Computed values

* NaO6SbTe [P-31c]: DFT (r2SCAN) theoretical electronic band gap 3.3 eV
* Ba2Cu2Rb3 [P-6m2]: DFT (r2SCAN) total magnetic moment per atom 0.0 μB per atom
* Bi2SbAsS6Se2 [P1]: DFT (PBEsol) volume per atom 29 Å³ per atom
* AgAlGeTe4 [I-4], negative charge carriers (e⁻): HSE06 + SOC Seebeck coefficient α for a doping density of 1e+18/cm³ at 300 K -378 μV/K, Seebeck coefficient α for a doping density of 1e+19/cm³ at 300 K -190 μV/K, Seebeck coefficient α for a doping density of 1e+20/cm³ at 300 K -59 μV/K
* CdSe [P63mc], interstitial Cd: r²SCAN+rVV10 with HSE06 band edges (remark: further charges may be stable) (2+/+) charge transition level above the VBM 1.49 eV, (2+/+) charge transition level below the CBM 0.06 eV, (+/0) charge transition level above the VBM 1.54 eV, (+/0) charge transition level below the CBM 0.02 eV
* AuCaSiZn2 [I4mm]: DFT (r2SCAN) ε_2 at 0.5 eV excluding the intraband (Drude) term 20, ε_2 at 0.75 eV excluding the intraband (Drude) term 9.7, ε_2 at 1 eV excluding the intraband (Drude) term 5.5, ε_2 at 1.25 eV excluding the intraband (Drude) term 5.9, ε_2 at 1.5 eV excluding the intraband (Drude) term 8.9, ε_2 at 2 eV excluding the intraband (Drude) term 17
* GaN4TaZn2 [Pmn2_1]: DFT (r2SCAN) 11 component of the elastic stiffness tensor in Voigt notation 295 GPa, 12 component of the elastic stiffness tensor in Voigt notation 129 GPa, 13 component of the elastic stiffness tensor in Voigt notation 116 GPa, 22 component of the elastic stiffness tensor in Voigt notation 268 GPa, 23 component of the elastic stiffness tensor in Voigt notation 112 GPa, 33 component of the elastic stiffness tensor in Voigt notation 279 GPa
* Br2F2Fe [Cmmm]: r²SCAN+U+rVV10 nearest-neighbour bond length d(Fe–F) 1.94 Å, nearest-neighbour bond length d(Fe–Br) 2.55 Å